r²SCAN with HSE06 band edges gives the nitrogen vacancy in ZnGa₃ON₃ [No. 1] (position 1a, x/a = 0.15, y/b = 0.33, z/c = 0.44) (remark: further charges may be stable) a ZPL position for electron capture by a center of charge +3 of 2.19 eV, a lattice reorganization energy λ (e⁻ capture, initial q = +3) of 0.96 eV, a mean phonon energy ħω for electron capture at q = +3 of 36 meV, a lower limit on the Huang–Rhys factor for electron capture by a center of charge +3 of 27.0, a classical activation energy for non-radiative electron capture by a centre of charge +3 of 0.39 eV and a peak emission energy E_em for electron capture at charge +3 (if radiative) of 1.23 eV.
r²SCAN with HSE06 band edges predicts that O vacancy in MgPt3O6 [Cmmm] (site 8p at 0.21 0.37 0) has a ZPL position for electron capture by a center of charge 0 of 0.79 eV, a lattice reorganization energy λ (e⁻ capture, initial q = 0) of 0.18 eV, a mean phonon energy ħω for electron capture at q = 0 of 45 meV, a lower limit on the Huang–Rhys factor for electron capture by a center of charge 0 of 4.1, a classical activation energy for non-radiative electron capture by a centre of charge 0 of 0.51 eV and a peak emission energy E_em for electron capture at charge 0 (if radiative) of 0.61 eV.
r²SCAN with HSE06 band edges predicts that B on Be's site in Na2BeB2O5 [C2/c] has a ZPL position for hole capture by a center of charge 0 of 5.18 eV, a reorganization energy for hole capture by the q = 0 defect of 2.43 eV, a ⟨ħω⟩ (h⁺ capture, initial q = 0) of 98 meV, a lower limit of the Huang-Rhys parameter for hole capture at q = 0 of 24.7, a classical energy barrier for hole capture by multiphonon emission at charge 0 of 0.78 eV and an emission peak energy for radiative hole capture in charge state 0 of 2.75 eV.
r²SCAN with HSE06 band edges gives Zr on Cu's site in CuInZrSe3 [Cmcm] (remark: further charges may be stable) a ZPL position for hole capture by a center of charge +2 of 0.55 eV, a reorganization energy for hole capture by the q = +2 defect of 0.28 eV, a ⟨ħω⟩ (h⁺ capture, initial q = +2) of 26 meV and a classical energy barrier for hole capture by multiphonon emission at charge +2 of 0.07 eV.
r²SCAN+rVV10 with HSE06 band edges predicts that a substitutional holmium impurity at the calcium site in calcium tin fluoride CaSn₂F₆ [No. 2] has a ZPL position for hole capture by a center of charge 0 of 3.18 eV, a reorganization energy for hole capture by the q = 0 defect of 1.24 eV, a ⟨ħω⟩ (h⁺ capture, initial q = 0) of 34 meV, a lower limit of the Huang-Rhys parameter for hole capture at q = 0 of 36.9, a classical energy barrier for hole capture by multiphonon emission at charge 0 of 0.75 eV and an emission peak energy for radiative hole capture in charge state 0 of 1.93 eV.
r²SCAN with HSE06 band edges predicts that N on O's site in Sr6Pd5O15 [C2] (site 2b at 0 0.32 0.5) has a ZPL position for hole capture by a center of charge -1 of 1.30 eV, a reorganization energy for hole capture by the q = -1 defect of 0.43 eV and an emission peak energy for radiative hole capture in charge state -1 of 0.87 eV.
r²SCAN+rVV10 with HSE06 band edges predicts that a substitutional iron impurity at the niobium site in rubidium silver niobium sulfide Rb₂AgNbS₄ [No. 70] has a ZPL position for electron capture by a center of charge 0 of 1.63 eV, a lattice reorganization energy λ (e⁻ capture, initial q = 0) of 0.46 eV, a mean phonon energy ħω for electron capture at q = 0 of 38 meV, a lower limit on the Huang–Rhys factor for electron capture by a center of charge 0 of 12.2, a classical activation energy for non-radiative electron capture by a centre of charge 0 of 0.74 eV and a peak emission energy E_em for electron capture at charge 0 (if radiative) of 1.17 eV.
r²SCAN with HSE06 band edges gives antisite sulfur on the zinc sublattice in yttrium zinc sulfide Y₂ZnS₄ [No. 62] a ZPL position for electron capture by a center of charge -1 of 1.95 eV, a lattice reorganization energy λ (e⁻ capture, initial q = -1) of 0.72 eV, a mean phonon energy ħω for electron capture at q = -1 of 25 meV, a lower limit on the Huang–Rhys factor for electron capture by a center of charge -1 of 29.5, a classical activation energy for non-radiative electron capture by a centre of charge -1 of 0.52 eV and a peak emission energy E_em for electron capture at charge -1 (if radiative) of 1.23 eV.
r²SCAN+rVV10 with HSE06 band edges predicts that the selenium vacancy in rubidium copper tantalum selenide Rb₂CuTaSe₄ [No. 70] (remark: further charges may be stable) has a ZPL position for electron capture by a center of charge +1 of 1.94 eV, a lattice reorganization energy λ (e⁻ capture, initial q = +1) of 0.61 eV, a mean phonon energy ħω for electron capture at q = +1 of 10 meV, a lower limit on the Huang–Rhys factor for electron capture by a center of charge +1 of 58.4, a classical activation energy for non-radiative electron capture by a centre of charge +1 of 0.73 eV and a peak emission energy E_em for electron capture at charge +1 (if radiative) of 1.33 eV.
r²SCAN with HSE06 band edges predicts that a substitutional zirconium impurity at the lanthanum site in La₂Cu₂O₂TeS [No. 99] (1b site (0.5, 0.5, 0.27)) (remark: further charges may be stable) has a ZPL position for hole capture by a center of charge 0 of 1.68 eV, a reorganization energy for hole capture by the q = 0 defect of 0.37 eV, a ⟨ħω⟩ (h⁺ capture, initial q = 0) of 51 meV and an emission peak energy for radiative hole capture in charge state 0 of 1.31 eV.
r²SCAN+rVV10 with HSE06 band edges gives a substitutional chlorine impurity at the oxygen site in C₆H₁₂O₂ [No. 2] (2i site at (0.37, 0.2, 0.49)) a ZPL position for electron capture by a center of charge +1 of 4.32 eV, a lattice reorganization energy λ (e⁻ capture, initial q = +1) of 0.79 eV, a mean phonon energy ħω for electron capture at q = +1 of 115 meV, a classical activation energy for non-radiative electron capture by a centre of charge +1 of 3.97 eV, a peak emission energy E_em for electron capture at charge +1 (if radiative) of 3.53 eV and a PL FWHM (300 K, electron capture, initial charge +1) of 0.72 eV.
r²SCAN with HSE06 band edges gives a substitutional cobalt impurity at the lithium site in ferroelectric LiNbO₃ [No. 161] (remark: further charges may be stable) a ZPL position for electron capture by a center of charge +3 of 3.55 eV, a lattice reorganization energy λ (e⁻ capture, initial q = +3) of 0.73 eV, a mean phonon energy ħω for electron capture at q = +3 of 75 meV, a lower limit on the Huang–Rhys factor for electron capture by a center of charge +3 of 9.6, a classical activation energy for non-radiative electron capture by a centre of charge +3 of 2.76 eV and a peak emission energy E_em for electron capture at charge +3 (if radiative) of 2.83 eV.
r²SCAN with HSE06 band edges gives a substitutional potassium impurity at the barium site in BaAg₂MgV₂O₈ [No. 147] (remark: further charges may be stable) a ZPL position for electron capture by a center of charge 0 of 3.53 eV, a lattice reorganization energy λ (e⁻ capture, initial q = 0) of 1.04 eV, a mean phonon energy ħω for electron capture at q = 0 of 52 meV, a classical activation energy for non-radiative electron capture by a centre of charge 0 of 1.49 eV, a peak emission energy E_em for electron capture at charge 0 (if radiative) of 2.49 eV and a PL FWHM (300 K, electron capture, initial charge 0) of 0.63 eV.
r²SCAN+rVV10 with HSE06 band edges predicts that a substitutional chromium impurity at the tungsten site in 2H-WSe₂ has a ZPL position for hole capture by a center of charge -1 of 1.01 eV, a reorganization energy for hole capture by the q = -1 defect of 0.14 eV, a ⟨ħω⟩ (h⁺ capture, initial q = -1) of 22 meV, a lower limit of the Huang-Rhys parameter for hole capture at q = -1 of 6.4, a classical energy barrier for hole capture by multiphonon emission at charge -1 of 1.37 eV and an emission peak energy for radiative hole capture in charge state -1 of 0.87 eV.
r²SCAN with HSE06 band edges predicts that a substitutional fluorine impurity at the oxygen site in potassium uranium oxide K₂UO₄ [No. 139] (4e site (0, 0, 0.15)) has a ZPL position for hole capture by a center of charge 0 of 2.36 eV, a ⟨ħω⟩ (h⁺ capture, initial q = 0) of 85 meV and an emission peak energy for radiative hole capture in charge state 0 of 1.41 eV.
r²SCAN with HSE06 band edges predicts that a substitutional carbon impurity at the oxygen site in barium titanium oxide BaTi₂O₅ [No. 62] (Wyckoff site 4c, atomic coordinates 0.33, 0.25, 0.07) (remark: further charges may be stable) has a ZPL position for electron capture by a center of charge +4 of 2.36 eV, a lattice reorganization energy λ (e⁻ capture, initial q = +4) of 1.36 eV, a peak emission energy E_em for electron capture at charge +4 (if radiative) of 1.00 eV and a PL FWHM (300 K, electron capture, initial charge +4) of 0.68 eV.
r²SCAN+rVV10 with HSE06 band edges predicts that a substitutional fluorine impurity at the selenium site in WSeS [No. 164] has a ZPL position for electron capture by a center of charge +1 of 0.85 eV, a lattice reorganization energy λ (e⁻ capture, initial q = +1) of 0.38 eV, a mean phonon energy ħω for electron capture at q = +1 of 24 meV, a lower limit on the Huang–Rhys factor for electron capture by a center of charge +1 of 15.6, a classical activation energy for non-radiative electron capture by a centre of charge +1 of 0.15 eV and a peak emission energy E_em for electron capture at charge +1 (if radiative) of 0.47 eV.
r²SCAN with HSE06 band edges predicts that O vacancy in La2O2(O2) [C2/m] (site 4i at 0.15 0 0.86) (remark: further charges may be stable) has a ZPL position for electron capture by a center of charge -1 of 3.04 eV, a lattice reorganization energy λ (e⁻ capture, initial q = -1) of 0.80 eV, a mean phonon energy ħω for electron capture at q = -1 of 57 meV, a classical activation energy for non-radiative electron capture by a centre of charge -1 of 1.55 eV, a peak emission energy E_em for electron capture at charge -1 (if radiative) of 2.23 eV and a PL FWHM (300 K, electron capture, initial charge -1) of 0.56 eV.
r²SCAN with HSE06 band edges gives O vacancy in SrZn2(AsO4)2 [P21/c] (site 4e at 0.06 0.63 0.62) (remark: further charges may be stable) a ZPL position for electron capture by a center of charge +2 of 2.88 eV and a classical activation energy for non-radiative electron capture by a centre of charge +2 of 0.05 eV.
r²SCAN with HSE06 band edges predicts that the titanium vacancy in titanium tin oxide TiSn₃O₈ [No. 71] (remark: further charges may be stable) has a ZPL position for electron capture by a center of charge -3 of 1.79 eV, a lattice reorganization energy λ (e⁻ capture, initial q = -3) of 0.89 eV, a mean phonon energy ħω for electron capture at q = -3 of 54 meV, a lower limit on the Huang–Rhys factor for electron capture by a center of charge -3 of 16.4, a classical activation energy for non-radiative electron capture by a centre of charge -3 of 0.23 eV and a peak emission energy E_em for electron capture at charge -3 (if radiative) of 0.90 eV.
r²SCAN with HSE06 band edges gives N on As's site in Na3As [P63/mmc] (remark: further charges may be stable) a ZPL position for electron capture by a center of charge +1 of 0.47 eV, a lattice reorganization energy λ (e⁻ capture, initial q = +1) of 0.28 eV, a mean phonon energy ħω for electron capture at q = +1 of 22 meV, a lower limit on the Huang–Rhys factor for electron capture by a center of charge +1 of 12.4 and a classical activation energy for non-radiative electron capture by a centre of charge +1 of 0.03 eV.
r²SCAN with HSE06 band edges predicts that the silicon vacancy in Zn₂SnSiP₄ [No. 82] (remark: further charges may be stable) has a ZPL position for electron capture by a center of charge +1 of 1.52 eV, a lattice reorganization energy λ (e⁻ capture, initial q = +1) of 0.23 eV, a mean phonon energy ħω for electron capture at q = +1 of 27 meV, a lower limit on the Huang–Rhys factor for electron capture by a center of charge +1 of 8.3, a classical activation energy for non-radiative electron capture by a centre of charge +1 of 1.84 eV and a peak emission energy E_em for electron capture at charge +1 (if radiative) of 1.29 eV.
r²SCAN+rVV10 with HSE06 band edges gives an interstitial hydrogen atom in Ba₂GeP₂ [No. 14] (remark: further charges may be stable) a ZPL position for hole capture by a center of charge -1 of 0.63 eV, a reorganization energy for hole capture by the q = -1 defect of 0.27 eV, a ⟨ħω⟩ (h⁺ capture, initial q = -1) of 50 meV, a classical energy barrier for hole capture by multiphonon emission at charge -1 of 0.12 eV, an emission peak energy for radiative hole capture in charge state -1 of 0.36 eV and an emission linewidth at 300 K for hole capture by the -1 charge state of 0.32 eV.
r²SCAN with HSE06 band edges gives a substitutional gallium impurity at the tin site in AlSnSbO₆ [No. 163] (remark: further charges may be stable) a ZPL position for electron capture by a center of charge 0 of 2.21 eV, a lattice reorganization energy λ (e⁻ capture, initial q = 0) of 1.16 eV, a mean phonon energy ħω for electron capture at q = 0 of 61 meV, a lower limit on the Huang–Rhys factor for electron capture by a center of charge 0 of 19.2, a classical activation energy for non-radiative electron capture by a centre of charge 0 of 0.23 eV and a peak emission energy E_em for electron capture at charge 0 (if radiative) of 1.04 eV.